First-principles data

With WC, we obtain for D019 Ni3In (+4.5% biaxial strain in the (11-20) plane, other dimensions held) a DOS within ~0.2 eV of EF of 1.184 states/eV per atom, a degree of spin polarisation around EF of -45.44 % and a maximum site-projected spin moment of 0.219 μ_B.